First-principles data

polar orthorhombic hafnium oxide, interstitial manganese diffusion, charge state 0, unpaired electrons: 1 / DFT (r2SCAN) (remark: If the spin changes on the way, to 3 unpaired electrons, the barrier in r2SCAN could be as low as 1.61 eV; If the spin changes on the way, to 3 unpaired electrons, the barrier in HSE06 could be as low as 1.47 eV; this method missed its lab check) / barrier height for migration in the [0 0 1] direction 2.19 eV
SiC, H migration by the interstitial mechanism, 4H, charge -1 / RPA+ on r2SCAN's orbitals (remark: this method missed its lab check) / (0 0 1) in-plane migration barrier 2.47 eV